Calculated properties

Crystal & Symmetry & Method & Volume [Å³/atom] \\
\hline
Cl5 Cs3 Hg1 & I4/mcm & r2SCAN+rVV10 & 34.5 \\
In3 Pd2 Pt1 Y3 & P$\bar{6}$2m & DFT (r2SCAN) & 21.8 \\